DFT-r2SCAN predicts that PdRuMoO6 (P312) has a cell volume per atom of 10.8 Å³/atom.